Simulation summary

hexagonal scandium nickel silicide (ScNi3Si2) (P6/mmm); RPA@r2SCAN; formation energy from the elements: -0.6 eV per atom
Co2P5O16 (P2/c); r2SCAN+U; energy above the hull (EAH): 58 meV per atom; mass density: 3.02 g/cm3